compound, symmetry, system, theory, result
Ba3Ge6O12N2, P-3, -, r2SCAN shifted to the HSE06 gap, photon energy hν at the 1 per micron onset of direct absorption 5.27 eV; computed excess of the optical onset over the energy gap 0.31 eV; photon energy hν at the 10 per micron onset of direct absorption 6.25 eV; direct optical absorption coefficient α at λ = 589 nm 0.00 per μm; ideal solar cell efficiency for a 0.5 μm thick absorber with direct absorption only 0.0 %
orthorhombic chromium monoboride (010) on top of rhombohedral IGZO(11-20), -, -, r2SCAN+rVV10, closest atomic contact across the interface 1.90 Å; interface dipole potential step ΔV 0.11 eV
Sc3Ir2Zn, Cmmm, -, r²SCAN, Fermi-level DOS projected onto Sc 3d orbitals (per eV per Sc atom) 0.55; Fermi-level DOS projected onto Ir 5d orbitals (per eV per Ir atom) 0.19; Fermi-level DOS projected onto Zn 3d orbitals (per eV per Zn atom) 0.023
φ-Mn3Al10, -, (10-10) facet, r²SCAN, specific surface energy 1.4 J/m²